NaNiIO<sub>6</sub> in P312 by r2SCAN+SOC (remark: The holes are so heavy that they may hop rather than move in bands, which the calculation assumes) -> intrinsic S at 900 K -148 uV/K
Be<sub>2</sub>Re, film with its surfaces parallel to the (10-10) planes, about 11 Å thick by LDA -> theoretical energy gap 0.00 eV
Co<sub>5</sub>(TeO<sub>3</sub>)<sub>4</sub>Br<sub>2</sub> in C2/c by r2SCAN+U+rVV10 -> hole effective mass at 3° from the c* axis 3.3 m_0, effective mass of holes in the b direction 6.2 m_0, m<sub>h</sub> at 3° to [100] 33 m_0
rhenium(0001)/1L germanium monosulfide by r2SCAN+rVV10 with HSE06 band edges (remark: the sheet didn't stay whole; this method failed a lab check: a barrier's change between two contacts, against spectra) -> Schottky barrier to the conduction band 0.855 eV, Schottky barrier to the valence band 1.545 eV
olivine LiFeAsO4 in Pnma by r2SCAN+U -> linear pressure coefficient of E<sub>g</sub> -9.9 meV/GPa, theoretical dE_g/d ln V 0.89 eV, theoretical a<sub>V</sub> (lowest direct gap) 0.81 eV, d ln M/d ln V 0.03, B 89.3 GPa
Sr2Pd4SnAs3 in P-4m2 by r2SCAN -> atomic volume 20.7 A^3/atom
Y<sub>2</sub>MgAu<sub>4</sub>Zn<sub>3</sub> in P-4m2 by r2SCAN -> Re(ε) at 633 nm -12, imaginary part of the dielectric function at 633 nm 8.1
Mo<sub>2</sub>WB<sub>6</sub> in R-3m by AM05 -> density of states N(E) averaged over approximately E<sub>F</sub> ± 0.2 eV 0.348 states/eV per atom
V3MnFe in C2/m by r2SCAN -> magnetization 0.12 T, DOS spin polarization at E<sub>F</sub> 43 %
PtNb<sub>2</sub>S<sub>4</sub>Se<sub>2</sub> in C2/m by HSE06+D3(BJ) -> atomic volume 18.7 A^3/atom
SrMg2ZnSi in I4mm by r2SCAN -> width of the photon-energy range with hyperbolic dispersion 0.00 eV, interband ε<sub>2</sub> averaged over 800–2500 nm 10
β-Si<sub>3</sub>N<sub>4</sub>, Ta<sub>i</sub> migration, charge state +2, unpaired electrons: 3 by HSE06 -> migration energy barrier along the [0 0 1] direction 1.83 eV